Formula & Space group & Method & μ_spin(Rh) [Bohr magnetons] \\
\hline
HfRh & Pm-3m & PBE0 & 0.37 \\